With DFT (r2SCAN), we obtain for CdPa2NpO8 [I-4m2] a formation energy per atom of -3.42 eV per atom.

With r2SCAN+rVV10, we obtain for the (110) facet of Ag2HgS2Se2Sn [C2] an E_surf of 0.37 J m-2.

Calculations on HfZr2 [Cmcm] with DFT (r2SCAN) yield an energy width ΔE of the hyperbolic window of 0.00 eV and a mean interband ε″ (800–2500 nm) of 40.

With DFT (r2SCAN), we obtain for Fe2CoGa [F-43m] a wavelength of the reflectance dip of 480 nm and a reflectivity at the dip of 52 %.

With hybrid DFT (HSE06), we obtain for N2RuTa [Pmma] a mean density of states in a window of roughly ±0.2 eV centred on E_F of 0.248 states/eV per atom.

In the lab, Cr2O3 (R-3c) shows a density of 5.21 g/cm³ (specific gravity) and a cohesive energy of 5.56 eV per atom. Calculations on corundum-type Cr2O3 with DFT (r2SCAN) yield a mass density of 5.24 g cm⁻³ and a cohesive energy (E_coh) of 5.53 eV per atom.

Calculations on dilute O_C in Al3C8V12 [P63/mcm] with DFT (r2SCAN) (remark: with a chemical potential of -1.24 eV for the replaced atom) yield a heat of solution ΔH_sol from the pure element of -3.54 eV.

Calculations on CuIrZr [Cmcm] (10 GPa) with DFT-PBEsol yield a volume per atom of 15.3 Å3/atom.

With HSE06+BSE, we obtain for KCO2H [Cmcm] ((100) plane strained biaxially by -2%) a ground-state direct-exciton binding energy of 3.717 eV and a lowest optically allowed excitonic transition energy of 5.278 eV.

Calculations on H_i in BaMo4O16P2 [I-42m] with r2SCAN with HSE06 band edges yield a ZPL (h⁺ capture at q = 0) of 2.06 eV, a reorganisation energy λ for hole capture by a centre of charge 0 of 0.60 eV, a mean phonon energy E_ph for capture of a hole by the 0 charge state of 85 meV, a lower bound on the Huang–Rhys factor S for hole capture in charge state 0 of 7.1, a classical hole capture barrier from the configuration coordinate diagram (initial charge 0) of 0.89 eV and a luminescence band maximum for radiative capture of a hole by the defect with charge 0 of 1.46 eV.

With DFT (r2SCAN), we obtain for Fe5Ni2Pt [I4/mmm] (remark: metallic, and in good metals electrons carry most of the heat) a bulk modulus divided by modulus of rigidity of 5.14, a longitudinal sound velocity v_L of 4.88 km s⁻¹, a shear-wave speed c_s of 1.92 km s⁻¹, an average sound velocity of 2.18 km s⁻¹, a Debye characteristic temperature of 282 K and a minimum lattice contribution to the thermal conductivity of 0.92 W m-1 K-1.

With DFT (r2SCAN), we obtain for BaO5RuSr2 [Immm] an avg. Bader charge (Ba) of 1.56 e, an avg. Bader charge (Sr) of 1.55 e, an avg. Bader charge (Ru) of 1.78 e and an avg. Bader charge (O) of -1.29 e.

Calculations on CaNd3Sc4Te8 [R3m] with DFT (r2SCAN) yield a volume per atom of 28.9 Å3/atom.

With DFT (r2SCAN), we obtain for ordered Ga0.75Al0.25 [I4/mmm] an aluminum electric field gradient (V_zz) of 0.52 ×10²¹ V/m², an asymmetry parameter of the electric field gradient at Al of 0.00, an abs(C_Q) for Al of 1.84 MHz and a highest Al NQR frequency of 0.551 MHz.

With DFT (r2SCAN), we obtain for TiRu on top of 3C-SiC (001) an interfacial energy σ of 1.61 J m-2.

Calculations on Zn3MnFe8O16 [P-4m2] with r2SCAN+U and HSE06 yield a C11 of 291 GPa, a C12 of 106 GPa, a C13 of 148 GPa, a C33 of 251 GPa, a C44 of 91.4 GPa and a C66 of 50.2 GPa.

Calculations on Mg4NiCu [I422] with DFT-PBEsol yield a softest optical mode frequency at q = 0 (negative if unstable) of 108.5 cm-1.

Calculations on VP4 [C2/c] with DFT (r2SCAN) yield an E_above_hull of 0.0 meV per atom, a cohesive energy (E_coh) of 4.09 eV per atom and a mass density of 3.51 g cm⁻³.

With r2SCAN+rVV10, we obtain for STeTl [P1] a formation energy per atom of -0.22 eV per atom.

Calculations on the (10-11) facet of 1T-GeI2 (outermost layer I, subsurface Ge, from the bulk band edges) with hybrid DFT (HSE06) yield a surface ionization energy of 6.30 eV.

Calculations on Ca4N12P6S [I-43m] with DFT (r2SCAN) (remark: signs depend on the cell's orientation) yield a second harmonic generation (SHG) coefficient d14 of 1.43 pm/V.

With HSE06+SOC, we obtain for electron carriers in enargite-type Cu3S4Sb a maximum S²σ/τ at 300 K for abs(S) ≥ 100 μV/K of 1.5 ×10¹⁰ W/(m K² s).

Calculations on CrSiV2 [P42/mmc] with DFT (r2SCAN) yield a mean Bader basin volume V_Bader of V of 10.6 Å^3, a mean Bader basin volume V_Bader of Cr of 11.7 Å^3 and a mean Bader basin volume V_Bader of Si of 16.4 Å^3.

With AM05, we obtain for S3Sr [P-421m] a softest optical mode frequency at q = 0 (negative if unstable) of 93.37 cm-1.